| formula | space group | theory | result |
|---|---|---|---|
| FeGa₁₁Se₃₀ | P1 | r2SCAN+rVV10 | volume of the unit cell 1051 Å³; number of formula units Z 1; volume per atom 25.02 Å³ |
| CsHP | P1 | r²SCAN | volume of the unit cell 196.4 Å³; number of formula units Z 2 |
| Ru2Ag2AlAs | P4mm | PET-OMAD-S (machine-learned potential) | volume of the unit cell 97.66 Å³; number of formula units Z 1; volume per atom 16.28 Å³ |
| CuAu-type BiLi | - | PET-OMAD-S (machine-learned potential) | volume of the unit cell 46.18 Å³; number of atoms in the cell 2; volume per atom 23.09 Å³ |
| OS₂Sc₂ | Cmc2₁ | rVV10 | volume of the unit cell (Z = 4) 334.1 Å³ |
| AlCa₂NbO₆ | P4/mmm | GGA-PBE | volume of the unit cell (10 atoms) 118.1 Å³ |
| Ag₈InZn₂ | C2/m | r²SCAN | volume of the unit cell 376.4 Å³; number of formula units Z 2 |
| I₄LiRh | C2/m | r2SCAN+rVV10 | volume of the unit cell 359.0 Å³; number of atoms in the cell 12; volume per atom 29.92 Å³ |
| Co₄PtSc | F4̄3m | GGA-PBEsol | volume of the unit cell (Z = 4) 300.7 Å³ |
| Ag₇Au₁₁In₂ | P4mm | r²SCAN | volume of the unit cell 355.4 Å³; number of atoms in the cell 20 |
| Pd₂PtTl | C2/m | HSE06 | volume of the unit cell 132.4 Å³; number of formula units Z 2; volume per atom 16.55 Å³ |
| MoB-type BW | - | SevenNet-0 (machine-learned potential) | volume of the unit cell 168.9 Å³; number of formula units Z 8 |